CoCuIrTa [Pmmm, orthorhombic] / PET-OMat-S (machine-learned potential) / cell volume V (4 atoms): 54.42 Å³
Ba3Hf2O9Zr [P-3m1, trigonal] / r²SCAN / volume of the unit cell: 220.1 Å³ / number of formula units Z: 1
CsLiZrF6 [P312] / SCAN+rVV10 / unit cell volume: 162.0 Å³ / number of formula units Z: 1
CsIn2Te4 [I422] / r2SCAN+rVV10 / unit cell volume: 587.7 Å³ / number of atoms in the cell: 14
ZnO [P42/mnm] / PBEsol+D3(BJ) / unit cell volume: 96.95 Å³ / number of formula units Z: 4 / volume per atom: 12.12 Å³
K2PdO2 [Immm] / r²SCAN / unit cell volume (Z = 2): 160.9 Å³
C3Nb5W [P3m1, trigonal] / GGA-PBEsol / conventional cell volume: 121.9 Å³ / number of formula units Z: 1
RuRhGa2 [P4/mmm] / BEEF-vdW / unit-cell volume (Z = 1): 56.02 Å³ / volume per atom: 14.00 Å³
O6SnTi2 [Pbcn, orthorhombic] / r²SCAN / unit-cell volume: 386.6 Å³ / number of formula units Z: 4 / volume per atom: 10.74 Å³
Al6Eu2MgZn [C222, orthorhombic] / HISS / unit cell volume: 437.7 Å³ / number of formula units Z: 2
InAlO3 [I4/mcm] / MACE-MPA-0 (machine-learned potential) / conventional cell volume (20 atoms): 204.4 Å³
As2Se2Te [C2/m, monoclinic] / r2SCAN+rVV10 / unit cell volume (Z = 4): 521.4 Å³